Computed values

Pnma SrCaSi(100) on F-43m ZnTe(110) by r2SCAN+rVV10 with HSE06 band edges -> valence band offset (SrCaSi relative to ZnTe) 0.635 eV, conduction band offset (SrCaSi relative to ZnTe) -0.558 eV
hexagonal CdS(10-10) on a tetragonal CuInSe2(101) substrate by r2SCAN+rVV10 with HSE06 band edges -> valence band offset (CdS relative to CuInSe2) -1.35 eV, conduction band offset (CdS relative to CuInSe2) 0.0995 eV; vs experiment: the interface of CdS with CuInSe2: valence band offset = 0.8 eV (CuInSe2's edge is the higher, film, Cu-poor polycrystalline CuInSe2, chemical-bath CdS, S/Se intermixed interface, photoelectron spectroscopy); the interface of CdS with CuInSe2 (chalcopyrite): conduction band offset = 0.7 eV (in size, single crystal, (011) face, 298 K, CdS deposited at room temperature, non-reactive interface, photoelectron spectroscopy)
cubic InP(110) on a cubic ZnSe(110) substrate by r2SCAN+rVV10 -> valence band offset (InP relative to ZnSe) 0.49 eV
tetragonal AlGaAs2(100) [zincblende (110)] on a tetragonal Ga2AsP(100) [zincblende (110)] substrate by r2SCAN+rVV10 with dielectric-dependent hybrid r2SCAN band edges (remark: not checked against measurements) -> valence band offset (AlGaAs2 relative to Ga2AsP) -0.06 eV, conduction band offset (AlGaAs2 relative to Ga2AsP) -0.05 eV
orthorhombic ZnSb(100) on a SiO2(001) [I-42d] substrate by r2SCAN+rVV10 with HSE06 band edges -> valence band offset (ZnSb relative to SiO2) 4.73 eV, conduction band offset (ZnSb relative to SiO2) -2.43 eV
orthorhombic Sb2Se3(100) on a tetragonal Ba4As2O(001) substrate by r2SCAN+rVV10 with HSE06 band edges -> valence band offset (Sb2Se3 relative to Ba4As2O) -1.06 eV, conduction band offset (Sb2Se3 relative to Ba4As2O) -0.85 eV
Cmc21 SrBi2Ta2O9(100) on Im-3 IrP3(100) by r2SCAN+rVV10 with HSE06 band edges -> valence band offset (SrBi2Ta2O9 relative to IrP3) -3.33 eV, conduction band offset (SrBi2Ta2O9 relative to IrP3) -0.288 eV
cubic In2O3(110) on a monoclinic Ba3As14(010) substrate by r2SCAN+rVV10 with HSE06 band edges -> valence band offset (In2O3 relative to Ba3As14) -2.66 eV, conduction band offset (In2O3 relative to Ba3As14) -1.81 eV
tetragonal ZnSnP2(110) on a cubic AlP(110) substrate by r2SCAN+rVV10 with dielectric-dependent hybrid r2SCAN band edges (remark: not checked against measurements) -> valence band offset (ZnSnP2 relative to AlP) 0.85 eV, conduction band offset (ZnSnP2 relative to AlP) 0.09 eV
Fm-3m ZrO2(110) on Pbcn BiVO4(010) by r2SCAN+rVV10 with HSE06 band edges -> valence band offset (ZrO2 relative to BiVO4) 0.464 eV, conduction band offset (ZrO2 relative to BiVO4) 1.91 eV
cubic PbSe(100) on an orthorhombic PbBr2(100) substrate by r2SCAN+rVV10 with HSE06 band edges -> valence band offset (PbSe relative to PbBr2) 2.48 eV
cubic BAs(110) on a rhombohedral YOF(0001) substrate by r2SCAN+rVV10 with HSE06 band edges -> valence band offset (BAs relative to YOF) 3.83 eV, conduction band offset (BAs relative to YOF) -1.07 eV
zinc-blende BeTe(110) on a rock-salt MgO(100) substrate, fit 2 by r2SCAN+rVV10 with HSE06 band edges -> valence band offset (BeTe relative to MgO) 0.981 eV, conduction band offset (BeTe relative to MgO) -3.33 eV
orthorhombic SrHfO3(010) on a tetragonal InGaAs2(001) [zincblende (100)] substrate by r2SCAN+rVV10 with HSE06 band edges -> valence band offset (SrHfO3 relative to InGaAs2) -2.91 eV, conduction band offset (SrHfO3 relative to InGaAs2) 2.27 eV
tetragonal Bi2OS2(001) on a hexagonal MoS2(0001) substrate by r2SCAN+rVV10 with HSE06 band edges -> valence band offset (Bi2OS2 relative to MoS2) 0.123 eV, conduction band offset (Bi2OS2 relative to MoS2) -0.384 eV
I-42m Cu2CdGeTe4(001) on F-43m InP(110) by r2SCAN+rVV10 with HSE06 band edges -> valence band offset (Cu2CdGeTe4 relative to InP) 0.80 eV, conduction band offset (Cu2CdGeTe4 relative to InP) -0.05 eV
perovskite KMgH3(100) on a hexagonal MoSe2(0001) substrate by r2SCAN+rVV10 with HSE06 band edges -> valence band offset (KMgH3 relative to MoSe2) 0.346 eV, conduction band offset (KMgH3 relative to MoSe2) 2.56 eV
monoclinic ScAl3N4(010) [wurtzite (11-20)] on a chalcopyrite CaGeN2(100) substrate by r2SCAN+rVV10 with HSE06 band edges -> valence band offset (ScAl3N4 relative to CaGeN2) -0.733 eV, conduction band offset (ScAl3N4 relative to CaGeN2) 0.297 eV
CaFe2O4-type SrIn2O4(100) on a monoclinic ScAl3N4(010) [wurtzite (11-20)] substrate by r2SCAN+rVV10 with HSE06 band edges -> valence band offset (SrIn2O4 relative to ScAl3N4) -0.931 eV, conduction band offset (SrIn2O4 relative to ScAl3N4) -2.48 eV
cubic LiCl(100) on a tetragonal NiSi3P4(100) substrate, fit 2 by r2SCAN+rVV10 with HSE06 band edges -> valence band offset (LiCl relative to NiSi3P4) -2.23 eV, conduction band offset (LiCl relative to NiSi3P4) 4.75 eV
wolframite InNbO4(110) on a cubic PbS(110) substrate by r2SCAN+rVV10 with HSE06 band edges -> valence band offset (InNbO4 relative to PbS) -3.26 eV
hexagonal MoTe2(0001) on a rhombohedral KLaO2(0001) substrate by r2SCAN+rVV10 with HSE06 band edges -> valence band offset (MoTe2 relative to KLaO2) -0.164 eV, conduction band offset (MoTe2 relative to KLaO2) -4.08 eV
I4/mcm TlSe(211) on P-4m2 AlInAs2(100) [zincblende (110)], fit 3 by r2SCAN+rVV10 with HSE06 band edges -> valence band offset (TlSe relative to AlInAs2) 0.266 eV, conduction band offset (TlSe relative to AlInAs2) -0.610 eV
tetragonal ZnGeAs2(100) on a tetragonal ZnSnP2(100) substrate, fit 2 by r2SCAN+rVV10 (remark: not checked against measurements) -> valence band offset (ZnGeAs2 relative to ZnSnP2) 0.37 eV, conduction band offset (ZnGeAs2 relative to ZnSnP2) -0.32 eV